When Fd-3m SrPd2(100) on Cmcm AgCuS(010) is calculated with r2SCAN+rVV10 with HSE06 band edges (remark: this method failed a lab check: a barrier's change between two metals on one substrate), the E_c − E_F at the interface is 0.42 eV and the E_F − E_v at the interface is 0.71 eV.
We ran r2SCAN+rVV10 with HSE06 band edges on CaF2(110) (fluorite structure) covered by Li(110) and found that its E_c − E_F at the interface is 2.01 eV.
We ran r2SCAN with HSE06 band edges on CdSe(0001) contacted by TiP (remark: this method failed its lab check) and found that its E_c − E_F at the interface is -0.25 eV and its E_F − E_v at the interface is 1.66 eV.
When R-3m Pt3Te4(0001) on Fd-3m C(110) is calculated with r2SCAN+rVV10 with HSE06 band edges (remark: this method failed a lab check: a barrier's change between two metals on one substrate), the E_c − E_F at the interface is 3.73 eV and the E_F − E_v at the interface is 1.58 eV.
We ran r2SCAN+rVV10 with HSE06 band edges on a CsCl-type NdHg(110)/triclinic In4Sn3O12(001) stack, lattice match 2 (remark: this method failed a lab check: a barrier's change between two metals on one substrate; 4f levels left out) and found that its E_c − E_F at the interface is -0.824 eV and its E_F − E_v at the interface is 3.60 eV.
We ran r2SCAN+rVV10 with HSE06 band edges on a 413 MAX phase AlTi4N3(0001)/trigonal Ge2Sb2Te5(0001) stack (remark: this method failed a lab check: a barrier's change between two metals on one substrate) and found that its E_c − E_F at the interface is -0.15 eV and its E_F − E_v at the interface is 0.48 eV.
We ran r2SCAN+rVV10 with HSE06 band edges on a fcc Al(100)/monoclinic ZrSe3(001) stack (remark: this method failed a lab check: a barrier's change between two metals on one substrate) and found that its E_c − E_F at the interface is 0.0609 eV and its E_F − E_v at the interface is 0.886 eV.
When Pt(110) contact on β-Ga2O3(100) with Ga replaced by Zr at the interface (1.89 x 10^14 cm^-2) is calculated with HSE06 hybrid DFT (remark: a lone dopant may differ; an idealized interface; the same calculation in r2SCAN failed its lab check on Si and Ge), the electron Schottky barrier height is 1.02 eV and the p-type Schottky barrier height is 3.17 eV.
When CdTe(001) contacted by HfC is calculated with r2SCAN with HSE06 band edges (remark: this method failed a lab check: a barrier's change between two contacts on one III–V crystal; this method failed a lab check: a barrier's change between two nitrides or other such compounds on Si or Ge), the E_c − E_F at the interface is 0.64 eV and the E_F − E_v at the interface is 0.60 eV.
We ran r2SCAN with HSE06 band edges on Ge(100) contacted by ScGe and found that its E_c − E_F at the interface is 0.42 eV and its E_F − E_v at the interface is 0.24 eV.
We ran r2SCAN with HSE06 band edges on c-BN(001) contacted by Be4B (remark: this method failed its lab check) and found that its E_c − E_F at the interface is 2.76 eV and its E_F − E_v at the interface is 3.02 eV.
We ran r2SCAN with HSE06 band edges on c-BN(110) contacted by ScCo2 (remark: this method failed its lab check) and found that its E_c − E_F at the interface is 2.56 eV and its E_F − E_v at the interface is 3.22 eV.
We ran r2SCAN+rVV10 with HSE06 band edges on Pm-3m AuZn(110) on I-42d AgInTe2(110) (remark: this method failed a lab check: a barrier's change between two metals on one substrate) and found that its E_c − E_F at the interface is 0.171 eV and its E_F − E_v at the interface is 0.626 eV.
When amorphous Ti0.6Ga0.4O1.31N0.33 on GaN is calculated with r2SCAN with hybrid band edges (remark: a learned potential made the glass; this method failed a lab check: barrier for electrons), the conduction-edge offset (insulator minus the semiconductor) is 0.744 eV.
We ran r2SCAN with HSE06 band edges on AlGaAs2(001) contacted by YAg (remark: this method failed its lab check) and found that its E_c − E_F at the interface is 0.24 eV and its E_F − E_v at the interface is 1.49 eV.
We ran r2SCAN with HSE06 band edges on AlSb(001) contacted by Nb (remark: this method failed a lab check: a barrier's change between two contacts on one III–V crystal; this method failed a lab check: a barrier's change between two nitrides or other such compounds on Si or Ge) and found that its E_c − E_F at the interface is 0.93 eV.
When 6H-SiC(000-1) contacted by Hf5Ga3 is calculated with r2SCAN with HSE06 band edges (remark: this method failed its lab check), the E_c − E_F at the interface is 1.02 eV and the E_F − E_v at the interface is 1.89 eV.
We ran r2SCAN with HSE06 band edges on Si(110) contacted by Er3Si5, with Ga segregated at the interface (remark: this method failed its lab check; 4f levels left out) and found that its E_c − E_F at the interface is 0.65 eV and its E_F − E_v at the interface is 0.47 eV.
We ran r2SCAN+rVV10 with HSE06 band edges on a bcc Cr(100)/tetragonal AgLaOS(001) stack (remark: this method failed a lab check: a barrier's change between two metals on one substrate) and found that its E_c − E_F at the interface is 1.02 eV and its E_F − E_v at the interface is 1.37 eV.
We ran r2SCAN+rVV10 with HSE06 band edges on monolayer α-In2Se3 (octahedral In down) on Cu(110) (remark: this method failed a lab check: a barrier's change between two contacts, against spectra) and found that its E_c − E_F at the interface is -0.502 eV and its E_F − E_v at the interface is 2.04 eV.
When AlGaSb2(001) contacted by TiRh3 is calculated with r2SCAN with HSE06 band edges (remark: this method failed its lab check), the E_c − E_F at the interface is 0.46 eV and the E_F − E_v at the interface is 0.38 eV.
When a tetragonal MoSi2(110)/trigonal Pr2O2S(0001) stack, lattice match 4 is calculated with r2SCAN+rVV10 with HSE06 band edges (remark: this method failed a lab check: a barrier's change between two metals on one substrate; 4f levels left out), the E_c − E_F at the interface is 1.15 eV and the E_F − E_v at the interface is 2.73 eV.
We ran r2SCAN+rVV10 with HSE06 band edges on Pt(111) on CaF2(110) (fluorite structure) and found that its E_c − E_F at the interface is 5.73 eV.
We ran r2SCAN+rVV10 with HSE06 band edges on a cubic MgAg(100)/trigonal GeO2(10-11) stack (remark: this method failed a lab check: a barrier's change between two metals on one substrate) and found that its E_c − E_F at the interface is 0.23 eV and its E_F − E_v at the interface is 5.21 eV.